First-principles data

revPBE+D3 run on A15 V₃Ga finished: unit-cell volume (8 atoms) = 102.7 Å³, volume per atom = 12.84 Å³
DFT (LDA) run on ZrTa₃Si₄ (Pmm2, No. 25) finished: unit-cell volume (8 atoms) = 127.2 Å³
rMS-RPBEl run on Y₃InN (Pm3̄m, No. 221) finished: unit-cell volume (5 atoms) = 112.5 Å³
DFT-r2SCAN run on Cu5SnSi (P4/mmm) finished: unit-cell volume (Z = 1) = 97.28 Å³, volume per atom = 13.90 Å³
DFT-PBE run on BaZnSi₂O₆ (I4/m, No. 87) finished: unit-cell volume (Z = 4) = 563.6 Å³
MS2 run on Mg₄TeSeS₂ (Cm, No. 8) finished: unit-cell volume (16 atoms) = 415.4 Å³
PET-OMAD-S (machine-learned potential) run on Ta₂Ti₃Si₄ (P2₁/c, No. 14) finished: unit-cell volume = 265.1 Å³, number of atoms in the cell = 18, volume per atom = 14.73 Å³
DFT-r2SCAN run on Na₂AgBiS₄ (I4̄, No. 82) finished: unit-cell volume (Z = 2) = 442.2 Å³